Simulation summary

BaSr2O3 (space group #164) by DFT-PBEsol → conventional cell volume (6 atoms) 109.3 Å³
Ba3FeBi2O9 (space group P-3m1) by PET-OMat-S (machine-learned potential) → conventional cell volume (Z = 1) 233.2 Å³
Y3Pd2Ge4 (space group #12) by DFT (r2SCAN) → conventional cell volume (18 atoms) 361.1 Å³
ScAl5N6 (space group R3) by DFT-PBEsol → conventional cell volume (hexagonal axes) 397.7 Å³, number of atoms in the cell 36
zincblende SiGe by rSCAN → conventional cell volume 171.2 Å³, number of formula units Z 4
Ag3BiSe4 (space group #12) by r2SCAN+rVV10 → conventional cell volume (Z = 2) 363.4 Å³
CuIn5Te8 (space group C2) by DFT (r2SCAN) → conventional cell volume (Z = 2) 978.6 Å³, volume per atom 34.95 Å³
AgIn2H7 (space group #166) by vdW-DF-cx → conventional cell volume (hexagonal axes) 335.6 Å³, number of formula units Z 3
ZnCoS2 (space group #160) by r2SCAN+rVV10 → conventional cell volume (hexagonal axes) 223.3 Å³, number of atoms in the cell 12, volume per atom 18.61 Å³
AgCuO2 (space group #47) by DFT (r2SCAN) → conventional cell volume 51.04 Å³, number of formula units Z 1, volume per atom 12.76 Å³
D0a NbNi3 by DFT-PBEsol → conventional cell volume (8 atoms) 95.20 Å³
HgSe2 (space group #205) by SCAN → conventional cell volume (12 atoms) 309.9 Å³, volume per atom 25.82 Å³
NaGeB3 (space group #63) by DFT (r2SCAN) → conventional cell volume 498.4 Å³, number of atoms in the cell 40, volume per atom 12.46 Å³
CUBICON-type Na3VP3O9N by r2SCAN+U → conventional cell volume 836.4 Å³, number of atoms in the cell 68
Ag2In (space group #15) by WC → conventional cell volume 222.2 Å³, number of formula units Z 4
LiSrAl3N4 (space group P-1) by PBE0 → conventional cell volume (36 atoms) 411.1 Å³
TiO2 (space group P3221) by SevenNet-0 (machine-learned potential) → conventional cell volume 181.2 Å³, number of formula units Z 3
NaPb4Ta3O12 (space group Im-3m) by DFT (r2SCAN) → conventional cell volume (40 atoms) 543.0 Å³
Hf4CdSnC2 (space group #187) by SevenNet-l3i5 (machine-learned potential) → conventional cell volume 142.3 Å³, number of formula units Z 1, volume per atom 17.79 Å³
CdCuTeF (space group #129) by DFT-PBEsol → conventional cell volume 141.5 Å³, number of atoms in the cell 8
Rh2FeAl (space group #123) by DFT (r2SCAN) → conventional cell volume 52.92 Å³, number of atoms in the cell 4
SrBiO(BO3) (space group C2/m) by DFT (r2SCAN) → conventional cell volume (28 atoms) 393.7 Å³, volume per atom 14.06 Å³
In5Al3As2Sb6 (space group #6) by DFT-PBEsol → conventional cell volume 491.8 Å³, number of atoms in the cell 16, volume per atom 30.74 Å³
CdSnBr6 (space group R-3) by optB88-vdW → conventional cell volume (hexagonal axes) 716.0 Å³, number of atoms in the cell 24
hcp Au (space group P63/mmc) by DFT (r2SCAN) → conventional cell volume 35.16 Å³, number of atoms in the cell 2
C24H40CoN2Si2 (space group #2) by r2SCAN+rVV10 → conventional cell volume 611.3 Å³, number of atoms in the cell 69
Fe(SeO4)(OH) (space group #9) by r2SCAN+U → conventional cell volume (32 atoms) 368.3 Å³
NaC6 (space group #166) by r2SCAN+rVV10 → conventional cell volume (hexagonal axes, 21 atoms) 214.8 Å³
NiPtHg4 (space group #123) by DFT (r2SCAN) → conventional cell volume 125.8 Å³, number of formula units Z 1
LaNiZn2 (space group Cmcm) by DFT (r2SCAN) → conventional cell volume (16 atoms) 294.1 Å³
BiBTeO5 (space group #1) by r2SCAN+rVV10 → conventional cell volume 112.9 Å³, number of atoms in the cell 8
rhombohedral Bi2Te3 (space group #166) by r2SCAN+D3(BJ) → conventional cell volume (hexagonal axes, 15 atoms) 524.5 Å³